Computed values

When monoclinic Ru2GeSi (space group No. 4) is calculated with MACE-MPA-0 (machine-learned potential), the conventional cell volume is 111.6 Å³ and the number of formula units Z is 2. When orthorhombic Mg2AsN3 (space group No. 36) is calculated with PET-OMat-S (machine-learned potential), the conventional cell volume is 297.4 Å³ and the number of formula units Z is 4. We ran DFT-r2SCAN on orthorhombic Ba2AgZn (space group No. 38) and found that its conventional cell volume is 288.1 Å³ and its number of formula units Z is 2. When tetragonal Y3Ga (space group No. 123) is calculated with DFT-PBEsol, the conventional cell volume (Z = 1) is 107.0 Å³. When Zr2NiGa (space group P4/mmm) is calculated with SG4, the conventional cell volume (Z = 1) is 67.90 Å³. We ran BEEF-vdW on trigonal Co2PtCu4Al3 (space group No. 156) (remark: doubtful) and found that its conventional cell volume (Z = 1) is 145.9 Å³. When rhombohedral Ni6InP (space group No. 166) is calculated with DFT-r2SCAN, the conventional cell volume (hexagonal axes, Z = 3) is 278.6 Å³ and the volume per atom is 11.61 Å³. We ran DFT-r2SCAN on orthorhombic CsRbNa2Ti2O6 (space group No. 38) and found that its conventional cell volume is 368.0 Å³ and its number of formula units Z is 2. We ran DFT-r2SCAN on monoclinic Hf3SnO2(AsO4)4 (space group No. 8) and found that its conventional cell volume is 719.7 Å³, its number of atoms in the cell is 52 and its volume per atom is 13.84 Å³. We ran r2SCAN+rVV10 on AgInTe2 (space group I-42d) and found that its conventional cell volume (16 atoms) is 535.4 Å³. We ran DFT-r2SCAN on rhombohedral BaPd4O8 (space group No. 166) and found that its conventional cell volume (hexagonal axes, 39 atoms) is 626.0 Å³. We ran r2SCAN+U on cubic KBaFeRhO6 (space group No. 216) and found that its conventional cell volume (40 atoms) is 498.4 Å³ and its volume per atom is 12.46 Å³. When ScPd6Sn (space group P4/mmm) is calculated with DFT-r2SCAN, the conventional cell volume is 126.8 Å³ and the number of atoms in the cell is 8. When MgSrAu2Zn2 (space group P-3m1) is calculated with vdW-DF-C09, the conventional cell volume (6 atoms) is 121.3 Å³. When orthorhombic YCoWO6 (space group No. 33) is calculated with DFT-r2SCAN, the conventional cell volume is 396.0 Å³, the number of formula units Z is 4 and the volume per atom is 11.00 Å³. We ran DFT-PBE on trigonal GaAl2N3 (space group No. 156) and found that its conventional cell volume (6 atoms) is 66.17 Å³.